Simulation summary

* Sc3Pt4Al (P4/mmm): r2SCAN Pt–Al nearest-neighbor distance 2.69 Å, Sc–Pt nearest-neighbor distance 2.82 Å
* lithium indium telluride (P-3m1, trigonal): MACE-MPA-0 (machine-learned potential) elastic tensor component C$_{44}$ 10.65 GPa, ν (Hill average) 0.333, v$_{L}$ (polycrystal) 2.863 km/s, polycrystalline shear wave velocity 1.434 km/s, Debye temperature Θ$_{D}$ from the average sound velocity 159.0 K